When K2MgPuSe4 in P2/m is calculated with HSE06, the theoretical smallest direct band-gap energy Eg,dir is 1.58 eV.
We ran HSE06 on Ca(SCN)2 in C2/c and found that its theoretical smallest direct band-gap energy Eg,dir is 4.81 eV, its ρ is 2.09 g/cm3 and its energy above the lowest-energy combination of other phases is 257 meV/atom.
We ran HSE06 on ordered Rb0.2K0.8Br in I4/mmm and found that its theoretical smallest direct band-gap energy Eg,dir is 5.63 eV, its theoretical SOC-corrected band gap is 5.46 eV and its theoretical Eg^dir (with SOC) is 5.46 eV.
When Pb4SnS5 in R-3m is calculated with HSE06, the theoretical smallest direct band-gap energy Eg,dir is 0.59 eV.
We ran HSE06 on Co3Mn3V2O16 in P1 and found that its theoretical smallest direct band-gap energy Eg,dir is 2.49 eV.
We ran r²SCAN on Fr2CaH4 in I4/mmm and found that its theoretical smallest direct band-gap energy Eg,dir is 3.16 eV, its theoretical SOC-corrected band gap is 3.11 eV and its theoretical Eg^dir (with SOC) is 3.13 eV.
We ran r2SCAN+rVV10 on MnTiSe3 in P21/m and found that its theoretical smallest direct band-gap energy Eg,dir is 0.33 eV.
When ordered CdAs0.5P0.5 in P212121 is calculated with HSE06, the theoretical smallest direct band-gap energy Eg,dir is 1.09 eV.
We ran HSE06 on Ba3TaO6 in C2/m and found that its theoretical smallest direct band-gap energy Eg,dir is 0.37 eV.
When ordered Cs0.125K0.75Na0.125Ge0.75Si0.25 in Pa-3 is calculated with HSE06, the theoretical smallest direct band-gap energy Eg,dir is 2.17 eV.
We ran HSE06 on KNa2CuF6 in P21/c and found that its theoretical smallest direct band-gap energy Eg,dir is 4.41 eV.
We ran HSE06 on C13H13NO3S in P21 and found that its theoretical smallest direct band-gap energy Eg,dir is 4.61 eV and its theoretical SOC-corrected band gap is 4.60 eV.